DFT results

[r2SCAN+rVV10] interface between Pd(111) and SiC(110) (zinc blende structure) (remark: this method failed its lab check): work of separation = 3.85 J/m², work of adhesion (at most twice the metal's surface energy) = 3.78 J/m², contact angle = 0 degrees
[r2SCAN+rVV10] cubic LaAlO3(110)/Si(110) junction: work of separation = 2.11 J/m², shortest distance across = 1.75 Å, interface dipole = -2.55 eV
[r2SCAN+rVV10] CuScO2(11-20)/Ge(100) junction: work of separation = 0.94 J/m², shortest distance across = 1.87 Å, interface dipole = -1.44 eV
[r2SCAN+rVV10] PdCoO2(01-15)/GeAsSe(001) junction (remark: this method failed a lab check: work of separation): work of separation = 1.30 J/m²
[r2SCAN+rVV10] Cd(0001) on HfO2(100) (polar orthorhombic hafnia structure) (remark: this method failed a lab check: a work of adhesion's change between two substrates): work of separation = 0.50 J/m², work of adhesion (at most twice the metal's surface energy) = 0.50 J/m², contact angle = 85 degrees
[r2SCAN+rVV10] NiF2(100)/MnF2(101) junction: work of separation = 1.50 J/m², shortest distance across = 2.01 Å, interface dipole = 1.25 eV
[r2SCAN+rVV10] KAuO2(011)/CrGeTe3(0001) junction: work of separation = 0.34 J/m², shortest distance across = 3.49 Å, interface dipole = -0.14 eV
[r2SCAN+rVV10] MoSe2(0001)/orthorhombic perovskite BaTiO3(100) junction: work of separation = 0.515 J/m², shortest distance across = 2.93 Å, interface dipole = -0.379 eV